Simulation summary

| Formula | Space group | System | Theory | Result |
|---|---|---|---|---|
| rhombohedral Bi$_{3}$ScO$_{6}$ | No. 148 | - | phonons at Γ and the response to a field (r2SCAN+rVV10) | static permittivity, as AMSET was given it 31.5; polar phonon's effective energy 52 meV |
| rock-salt SrS | Fm-3m | interstitial H | r2SCAN+rVV10 with HSE06 band edges | zero phonon line (electron capture at charge 0) 1.73 eV; relaxation energy (electron capture at charge 0) 0.85 eV; mean phonon energy (electron capture at charge 0) 25 meV; lower bound on the Huang Rhys factor (electron capture at charge 0) 34.2; classical barrier to nonradiative capture (electron capture at charge 0) 0.23 eV; emission peak if radiative (electron capture at charge 0) 0.88 eV |
| Sc2MnAlC | P4/mmm | - | DFT-r2SCAN | largest spin moment within a sphere 2.95 μB |
| Ti$_{2}$GaN MAX phase | - | - | DFT-PBEsol | resistivity times mean free path 16.0 10⁻¹⁶ Ω m²; resistivity times mean free path, along the best axis 13.9 10⁻¹⁶ Ω m²; resistivity times mean free path, along the worst axis 17.2 10⁻¹⁶ Ω m²; spin polarisation of the current, negative for the minority spin 0.00 %; ratio of the highest to the lowest plasma frequency 1.02 |
| orthorhombic Nb$_{12}$Al$_{3}$Sn | No. 47 | - | DFT-r2SCAN | reflectance (450 nm) 55 %; reflectance (550 nm) 58 %; reflectance (633 nm) 59 %; reflectance (650 nm) 59 % |
| BaMgF$_{4}$(010)/Al$_{2}$TiO$_{5}$(010) heterojunction | - | - | r2SCAN+rVV10 with HSE06 band edges | valence offset (film less substrate) -2.32 eV; conduction offset (film less substrate) 2.42 eV |
| tetragonal Ba$_{2}$CoCuN | No. 123 | - | DFT-r2SCAN | mean field temperature 1100 K; Curie Weiss temperature -907 K; magnon bandwidth 601 meV; fastest magnon speed 310 km/s |
| LaSc2Zn9 | R-3m | - | DFT-r2SCAN | permittivity at 633 nm (ε1) -4.9; permittivity at 633 nm (ε2) 18 |
| monoclinic Rb$_{2}$TlUTe$_{4}$ | No. 10 | - | r2SCAN+rVV10 | field gradient Vzz (Tl) 4.42 ×10²¹ V/m²; field gradient's asymmetry (Tl) 0.32 |
| 4H-SiC | P63mc | N on C's site next to Ti on Si's site | DFT-HSE06 | binding energy (positive if they attract) (N_C(+1) + Ti_Si(0) → N_C–Ti_Si(+1)) 0.53 eV; binding energy (positive if they attract) (N_C(+1) + Ti_Si(-1) → N_C–Ti_Si(0)) 1.34 eV |
| orthorhombic CaIn$_{2}$As | No. 38 | - | r2SCAN+rVV10 | colour CIELAB (L*) 77; colour CIELAB (a*) -2; colour CIELAB (b*) -6; colour CIELAB (C*) 6 |
| AsSe2 | C2 | sheet, 2 layers | rVV10 | electron effective mass 0.38 electron masses |